With r²SCAN+U, we obtain for InU3O10 in P-1, triclinic a bulk over shear modulus of 2.41, a longitudinal sound speed of 5.05 km/s, a transverse sound speed of 2.61 km/s, a mean sound speed of 2.92 km/s, a Debye temperature of 351 K and a minimum lattice thermal conductivity of 0.93 W/(m K). Calculations on Cu2B2Se3S in C2, monoclinic with r²SCAN yield a bulk over shear modulus of 1.81, a longitudinal sound speed of 5.77 km/s, a transverse sound speed of 3.25 km/s, a mean sound speed of 3.62 km/s, a Debye temperature of 426 K and a minimum lattice thermal conductivity of 1.1 W/(m K). With r²SCAN, we obtain for Pd5SnSe in P4/mmm (remark: metallic, and in good metals electrons carry most of the heat) a bulk over shear modulus of 4.84, a longitudinal sound speed of 4.16 km/s, a transverse sound speed of 1.68 km/s, a mean sound speed of 1.90 km/s, a Debye temperature of 221 K and a minimum lattice thermal conductivity of 0.64 W/(m K). Calculations on K2BeO2 in P21/c with r²SCAN yield a bulk over shear modulus of 2.93, a longitudinal sound speed of 4.82 km/s, a transverse sound speed of 2.33 km/s, a mean sound speed of 2.62 km/s, a Debye temperature of 310 K and a minimum lattice thermal conductivity of 0.83 W/(m K).